Calculated properties

r2SCAN run on rhombohedral HfPbO₃ in R3c, rhombohedral finished: volume of the unit cell (hexagonal axes, Z = 6) = 427.5 Å³, volume per atom = 14.25 Å³
PBEsol run on trigonal Al₂NP in P3m1, trigonal finished: volume of the unit cell = 59.76 Å³, number of formula units Z = 1
LDA run on CsCl-type MgRh in Pm-3m finished: volume of the unit cell (2 atoms) = 28.49 Å³
PET-OMat-S (machine-learned potential) run on monoclinic In₈Au₂Ir₂CaSr₃ in Cm, monoclinic finished: volume of the unit cell (32 atoms) = 803.2 Å³
r2SCAN run on Sc3IrC4 in Immm finished: volume of the unit cell (16 atoms) = 186.2 Å³
PBEsol run on Ge finished: volume of the unit cell = 182.7 Å³, number of atoms in the cell = 8
PET-OMat-S+D3(BJ) (machine-learned potential) run on spinel Rh₂ZnO₄ finished: volume of the unit cell = 626.9 Å³, number of atoms in the cell = 56
r²SCAN+rVV10 run on orthorhombic Sn₂TlSbO₈ in Immm, orthorhombic finished: volume of the unit cell = 298.1 Å³, number of atoms in the cell = 24
MACE-MPA-0 (machine-learned potential) run on Ga5AlSb6 in P3m1 finished: volume of the unit cell = 358.0 Å³, number of formula units Z = 1, volume per atom = 29.84 Å³
r2SCAN run on tetragonal AgPd₄Ba₂Sb₃ in P-4m2, tetragonal finished: volume of the unit cell = 239.6 Å³, number of formula units Z = 1
PBE run on tetragonal IrPdGe in P4/nmm, tetragonal finished: volume of the unit cell = 96.43 Å³, number of formula units Z = 2, volume per atom = 16.07 Å³
mBEEF run on trigonal Al₃Nb₃Si₂C₄ in P-3m1, trigonal finished: volume of the unit cell (12 atoms) = 146.0 Å³
r2SCAN run on monoclinic AlGaSb₂ in Cm, monoclinic finished: volume of the unit cell (24 atoms) = 701.2 Å³, volume per atom = 29.22 Å³
SevenNet-l3i5 (machine-learned potential) run on orthorhombic LuYMgGe₂ in Cmmm, orthorhombic finished: volume of the unit cell = 439.0 Å³, number of atoms in the cell = 20, volume per atom = 21.95 Å³
PBE run on alpha-quartz GeO2 in P3221 finished: volume of the unit cell = 129.1 Å³, number of formula units Z = 3, volume per atom = 14.34 Å³
PBE run on monoclinic Sn₂Ge₂SeTe₃ in Cm, monoclinic finished: volume of the unit cell = 472.7 Å³, number of atoms in the cell = 16